First-principles data

orthorhombic W3Si2Ge4 in Fmm2, orthorhombic was studied in PBEsol, where its cell volume (36 atoms) equals 519.3 Å³. Within MACE-MPA-0 (machine-learned potential), orthorhombic LaMn2B2 in Fmmm, orthorhombic (remark: doubtful: it relaxed to a cell whose proportions differ from the given one's by over 8%) is found to have a volume of the unit cell (Z = 4) of 281.0 Å³ and a volume per atom of 14.05 Å³.